First-principles data

- CaGa4Ti2 (space group I4/mmm, no. 139): SCAN+rVV10 volume of the unit cell 245.8 Å³, number of formula units Z 2
- ordered In0.4Al0.4Ga0.2P0.8As0.2 (space group Imm2, no. 44): r²SCAN volume of the unit cell (20 atoms) 457.3 Å³